First-principles data

Compound  Theory  Remark  Band gap pressure coefficient [meV/GPa]  Theoretical band-gap deformation potential dE_g/d ln V [eV]  Theoretical derivative of the smallest direct gap with respect to ln V [eV]  B [GPa]
rhombohedral samarium oxide fluoride  r2SCAN  4f levels left out  11.1  -1.56  -1.56  141